Calculated properties

Ca-Rh-Sn compound CaRh3Sn2 [P6mm, No. 183] | DFT (PBEsol) | volume of the unit cell 117.4 Å³ | number of atoms in the cell 6
Cs2SrMnBr6 [Fm-3m] | r2SCAN+rVV10 | unit-cell volume (40 atoms) 1416 Å³
As6BiGa6In2P [Pm, No. 6] | r2SCAN meta-GGA | unit-cell volume (Z = 1) 398.1 Å³
rubidium indium telluride RbInTe2 [I-4m2, No. 119] | r2SCAN+rVV10 | conventional cell volume (8 atoms) 299.0 Å³
rhenium niobium boride ReNbB2 [Amm2, No. 38] | r2SCAN meta-GGA | volume of the unit cell 84.64 Å³ | number of formula units Z 2
Al3AsSb2 [Pmm2, No. 25] | HSEsol | unit cell volume 318.6 Å³ | number of formula units Z 2
C10H13NO5 [P-1, No. 2] | r2SCAN+rVV10 | volume of the conventional unit cell (Z = 2) 501.1 Å³ | volume per atom 8.640 Å³
BaPrMn2O5 [P4/mmm] | r2SCAN meta-GGA | cell volume V 121.3 Å³ | number of formula units Z 1